Simulation summary

Q: What does r²SCAN give for InAl₂B₂N₅ (Imm2) (+3% uniaxial strain along [001], other dimensions held)?
A: The lowest optical phonon at the zone centre (negative if imaginary) is 127.8 cm⁻¹.

Q: What does r²SCAN give for Zn₂P₂O₇ (C2)?
A: The field gradient Vzz (Zn) is 5.52 ×10²¹ V/m², the field gradient's asymmetry (Zn) is 0.89, the quadrupole coupling size (Zn) is 16.3 MHz, the highest NQR line (Zn) is 4.39 MHz, the field gradient Vzz (P) is 4.60 ×10²¹ V/m² and the field gradient's asymmetry (P) is 0.86.

Q: What does r²SCAN give for Sr₂RhZn₅ (I4mm)?
A: The width of hyperbolic range is 0.00 eV and the mean interband ε2 from 800 to 2500 nm is 35.

Task: estimate the r²SCAN result for Rb₂LiLa(BO₃)₂ (P2₁/c).
Answer: energy above hull 0.0 meV/atom, cohesive energy 5.76 eV/atom and density 4.00 g/cm³

Task: estimate the r²SCAN + SOC result for electrons in ordered Hf₀.₂₅Zr₀.₇₅O₂ (I4̄2m).
Answer: Seebeck coefficient at 300 K (doping 1e+18 per cm³) -496 μV/K, Seebeck coefficient at 300 K (doping 1e+19 per cm³) -300 μV/K, Seebeck coefficient at 300 K (doping 1e+20 per cm³) -126 μV/K and Seebeck coefficient at 300 K (doping 1e+21 per cm³) -60 μV/K

Task: estimate the GGA-PBEsol result for Mg₃LaAl₈ (P3m1).
Answer: lowest optical phonon at the zone centre (negative if imaginary) 99.95 cm⁻¹, resistivity from phonons at 300 K (in the basal plane) 18.34 μΩ cm, resistivity from phonons at 300 K (along c) 36.82 μΩ cm, electron-phonon coupling constant λ 0.349 and electrons' mean free path at 300 K 9.099 nm

Task: estimate the r²SCAN result for LaMgNiGe₂ (P4/nmm).
Answer: field gradient Vzz (La) 6.91 ×10²¹ V/m², field gradient's asymmetry (La) 0.00, quadrupole coupling size (La) 34.4 MHz, highest NQR line (La) 7.38 MHz, field gradient Vzz (Mg) -0.65 ×10²¹ V/m² and field gradient's asymmetry (Mg) 0.00

Q: What does GGA-PBEsol give for PbCeTeO6 (Pna21)?
A: The shear modulus is 39 GPa and the Young's modulus is 101 GPa.

Task: estimate the r²SCAN+rVV10 result for W(110) in contact with MgTiO₃(101̄4) (ilmenite structure).
Answer: spacing 1.38 Å

Q: What does GGA-PBEsol give for Au (R3̄m) (remark: without LO-TO splitting)?
A: The top optical phonon is 128 cm⁻¹.

Q: What does r²SCAN + SOC give for holes in diaspore (AlO(OH))?
A: The Seebeck coefficient at 900 K (doping 1e+18 per cm³) is 795 μV/K, the Seebeck coefficient at 900 K (doping 1e+19 per cm³) is 597 μV/K, the Seebeck coefficient at 900 K (doping 1e+20 per cm³) is 400 μV/K and the Seebeck coefficient at 900 K (doping 1e+21 per cm³) is 211 μV/K.

Task: estimate the r²SCAN+rVV10 result for AgF₂ (Cmce).
Answer: Neel temperature 132 K, mean field temperature 258 K, Curie Weiss temperature -284 K, magnon bandwidth 195 meV, fastest magnon speed 66 km/s and slowest magnon speed 12 km/s
In experiments on AgF2 (orthorhombic, Pbca), the Néel temperature is 163 K.